* germanium-I, F$_\text{i}$-Ga$_\text{Ge}$ pair: HSE06 (remark: shallow levels aren't counted) most positive stable net charge 0 e, lowest stable q -2 e
* tetragonal KLiTe (space group P4/nmm): r2SCAN+rVV10 (remark: without LO-TO splitting) highest Γ-point phonon frequency 337 cm-1
* tetragonal ZrPt$_{6}$Cu (space group P4/mmm): PET-OMAD-S (machine-learned potential) cell volume per atom 15.0 Å3/atom
* orthorhombic Cs$_{2}$PtP$_{2}$ (space group Cmcm): r2SCAN+rVV10 cesium 5p occupation number per atom 5.9, occupied Cs 5p band center relative to the valence band maximum -9.90 eV, platinum 5d occupation number per atom 9.0, occupied Pt 5d band center relative to the valence band maximum -2.87 eV, phosphorus 3p occupation number per atom 3.9, occupied P 3p band center relative to the valence band maximum -3.12 eV